First-principles data

r²SCAN + spin-orbit coupling predicts that n-type carriers in Ag$_{2}$SeSnTe$_{2}$ (#36) (remark: The undoped crystal's own electrons and holes change the coefficient by 10 μV/K or more up to 10¹⁸ per cm³ at 300 K, up to 10¹⁹ at 600 K and up to 10¹⁹ at 900 K, and the second set's often at heavier doping and lower temperature too. Those values hang on the gap, and on giving electrons and holes the same relaxation time. r2SCAN usually makes a gap too narrow. HSE06 gives these bands a gap of 0.37 eV) has a highest power factor over relaxation time (300 K) of 6.1 ×10¹⁰ W/(m K² s), a highest power factor over relaxation time (600 K) of 12 ×10¹⁰ W/(m K² s) and a highest power factor over relaxation time (900 K) of 15 ×10¹⁰ W/(m K² s).

HSE06 + spin-orbit coupling predicts that holes in SSe$_{3}$Zn$_{4}$ (#215) has a highest power factor over relaxation time (300 K) of 7.2 ×10¹⁰ W/(m K² s), a highest power factor over relaxation time (600 K) of 28 ×10¹⁰ W/(m K² s) and a highest power factor over relaxation time (900 K) of 58 ×10¹⁰ W/(m K² s).

HSE06 + spin-orbit coupling gives n-type carriers in CaNbO$_{4}$ (#2) a highest power factor over relaxation time (300 K) of 12 ×10¹⁰ W/(m K² s), a highest power factor over relaxation time (600 K) of 17 ×10¹⁰ W/(m K² s) and a highest power factor over relaxation time (900 K) of 18 ×10¹⁰ W/(m K² s).

r²SCAN + spin-orbit coupling predicts that n-type carriers in BiInS$_{4}$Zn (#74) (remark: The undoped crystal's own electrons and holes change the coefficient by 10 μV/K or more up to 10¹⁸ per cm³ at 900 K, and the second set's often at heavier doping and lower temperature too. Those values hang on the gap, and on giving electrons and holes the same relaxation time. r2SCAN usually makes a gap too narrow. HSE06 gives these bands a gap of 1.20 eV) has a highest power factor over relaxation time (300 K) of 2.6 ×10¹⁰ W/(m K² s), a highest power factor over relaxation time (600 K) of 10 ×10¹⁰ W/(m K² s) and a highest power factor over relaxation time (900 K) of 22 ×10¹⁰ W/(m K² s).

HSE06 + spin-orbit coupling gives electrons in Bi4O4Se3 (Amm2) a highest power factor over relaxation time (300 K) of 5.8 ×10¹⁰ W/(m K² s), a highest power factor over relaxation time (600 K) of 15 ×10¹⁰ W/(m K² s) and a highest power factor over relaxation time (900 K) of 26 ×10¹⁰ W/(m K² s).

HSE06 + spin-orbit coupling gives holes in BaYS2F (P4/mmm) a highest power factor over relaxation time (with a coefficient of at least 100 microvolt per K, 300 K) of 4.8 ×10¹⁰ W/(m K² s) and a highest power factor over relaxation time (with a coefficient of at least 100 microvolt per K, 600 K) of 20 ×10¹⁰ W/(m K² s).

HSE06 + spin-orbit coupling predicts that holes in S$_{6}$Sb$_{3}$Y (#11) has a highest power factor over relaxation time (300 K) of 6.2 ×10¹⁰ W/(m K² s), a highest power factor over relaxation time (600 K) of 10 ×10¹⁰ W/(m K² s) and a highest power factor over relaxation time (900 K) of 14 ×10¹⁰ W/(m K² s).

HSE06 + spin-orbit coupling gives n-type carriers in Au$_{2}$K$_{2}$S$_{4}$Sn (#2) a highest power factor over relaxation time (300 K) of 3.2 ×10¹⁰ W/(m K² s), a highest power factor over relaxation time (600 K) of 8.8 ×10¹⁰ W/(m K² s) and a highest power factor over relaxation time (900 K) of 14 ×10¹⁰ W/(m K² s).

r²SCAN + spin-orbit coupling predicts that n-type carriers in F$_{4}$GaH$_{4}$N (#140) has a highest power factor over relaxation time (300 K) of 3.0 ×10¹⁰ W/(m K² s), a highest power factor over relaxation time (600 K) of 8.4 ×10¹⁰ W/(m K² s) and a highest power factor over relaxation time (900 K) of 15 ×10¹⁰ W/(m K² s).

r²SCAN + spin-orbit coupling gives holes in Mg$_{2}$N$_{2}$Sr (#164) a highest power factor over relaxation time (300 K) of 29 ×10¹⁰ W/(m K² s), a highest power factor over relaxation time (600 K) of 78 ×10¹⁰ W/(m K² s) and a highest power factor over relaxation time (900 K) of 110 ×10¹⁰ W/(m K² s).

r²SCAN + spin-orbit coupling gives holes in BaPdSi (P213) (remark: The undoped crystal's own electrons and holes change the coefficient by 10 μV/K or more up to 10²¹ per cm³ at 300 K, up to 10²¹ at 600 K and up to 10²¹ at 900 K, and the second set's often at heavier doping and lower temperature too. Those values hang on the overlap, and on giving electrons and holes the same relaxation time. HSE06 gives these bands no gap) a highest power factor over relaxation time (300 K) of 0.83 ×10¹⁰ W/(m K² s), a highest power factor over relaxation time (600 K) of 4.1 ×10¹⁰ W/(m K² s) and a highest power factor over relaxation time (900 K) of 9.2 ×10¹⁰ W/(m K² s).

r²SCAN + spin-orbit coupling gives n-type carriers in pyrite-type P$_{2}$Si (#205) (remark: The undoped crystal's own electrons and holes change the coefficient by 10 μV/K or more up to 10²¹ per cm³ at 300 K, up to 10²¹ at 600 K and up to 10²¹ at 900 K, and the second set's often at heavier doping and lower temperature too. Those values, of which some even have their sign reversed, hang on the overlap, and on giving electrons and holes the same relaxation time. r2SCAN can close a real gap. HSE06 gives these bands no gap) a highest power factor over relaxation time (600 K) of 0.22 ×10¹⁰ W/(m K² s) and a highest power factor over relaxation time (900 K) of 1.4 ×10¹⁰ W/(m K² s).